Calculated properties

formula  symmetry  case  method  remark  result
tetragonal In4AgNi  P4/mmm, #123  -  PBEsol  -  lowest ω_opt(Γ) (< 0 if imaginary) 73.82 cm-1
orthorhombic Al2Fe3Mn  Cmmm, #65  (001) face, MnAl2-terminated, with 3 Fe beneath and, on the other side, terminated by 3 Fe, with MnAl2 beneath  r2SCAN  -  mean surface energy γ 2.22 J/m²; mean surface stress (fxx + fyy)/2 (tension positive) 1.3 N/m
orthorhombic AuAgLu2Sr2S6  Amm2, #38  -  PBEsol  -  me* 0.73 m_0
rhombohedral Sr6P3N  R-3, #148  holes  r²SCAN + SOC  The undoped crystal's own electrons and holes change the coefficient by 10 μV/K or more up to 10¹⁸ per cm³ at 900 K, and the second set's often at heavier doping and lower temperature too. Those values hang on the gap, and on giving electrons and holes the same relaxation time. r2SCAN usually makes a gap too narrow; The holes are so heavy that they may hop rather than move in bands, which the calculation assumes  maximum PF/τ at 300 K 3.7 ×10¹⁰ W/(m K² s); maximum PF/τ at 600 K 3.3 ×10¹⁰ W/(m K² s)
orthorhombic PbCaSr  Pnma, #62  -  r2SCAN  -  distance to the convex hull 0.0 meV/atom; cohesion energy 2.99 eV/atom; ρ 5.19 g/cm³; formation enthalpy with spin-orbit coupling -0.777 eV/atom
Li(100) [Im-3m] deposited on TaAs2(20-1) [C2/m]  -  -  r²SCAN+rVV10  -  work of separation (WoS) 2.23 J/m²; minimum interfacial distance 2.41 Å; contact potential difference Φ(Li) − Φ(TaAs2) -2.07 eV
orthorhombic IrTaB3  Cmcm, #63  -  r2SCAN  -  Im ε_inter at ħω = 3 eV 17; Im ε_inter at ħω = 5 eV 9.4
rhombohedral thallium tin triiodide  R-3, #148  -  r²SCAN+rVV10  -  lowest ω_opt(Γ) (< 0 if imaginary) 18.81 cm-1
orthorhombic Ni3Co2Si10  Immm, #71  -  r2SCAN  -  electronic DOS in a window of about ±0.4 eV centered on the Fermi energy 0.149 states/eV per atom
triclinic CoCa2Te4O10Cl2  P-1, #2  -  r²SCAN+U  -  average Ca Bader charge 1.66 e; average Co Bader charge 1.37 e; average Te Bader charge 2.35 e; average Cl Bader charge -0.74 e; average O Bader charge -1.26 e
hexagonal Ga4MgY  P-6m2, #187  -  r2SCAN  -  R(450 nm) 69 %; R(550 nm) 62 %; R(633 nm) 66 %; R(650 nm) 67 %
Ca3Ag2In  Cmmm  -  r2SCAN  -  elastic stiffness C11 79.0 GPa; elastic stiffness C12 14.0 GPa; elastic stiffness C13 27.2 GPa; elastic stiffness C22 79.3 GPa; elastic stiffness C23 28.7 GPa; elastic stiffness C33 61.4 GPa
monoclinic NbCaF7  P21/m, #11  holes  HSE06 + SOC  -  maximum PF/τ at 300 K 8.5 ×10¹⁰ W/(m K² s); maximum PF/τ at 600 K 14 ×10¹⁰ W/(m K² s); maximum PF/τ at 900 K 16 ×10¹⁰ W/(m K² s)
hexagonal Al3RuGd2  P63/mmc, #194  99Ru nuclear gamma resonance (NGR) spectrum  r2SCAN  -  isomer shift (IS) at the Ru site relative to Ru metal -0.25 mm/s; Mössbauer quadrupole coupling of ruthenium 0.06 mm/s; ruthenium electric field gradient (Vzz) 0.75 ×10²¹ V/m²; ηQ(Ru) 0.00
tetragonal ordered Mg0.2Hg0.8Se  I-4m2, #119  -  r²SCAN+rVV10  -  elastic shear modulus 13.1 GPa; E-modulus 36.2 GPa; Poisson's coefficient ν 0.38; ρ 7.15 g/cm³; bulk modulus of elasticity 50.3 GPa; universal anisotropy 1.7
cubic CdCu7  Fm-3m, #225  ε_[001] = -0.75%, uniaxial  r2SCAN  -  cell volume per atom 12.6 Å³ per atom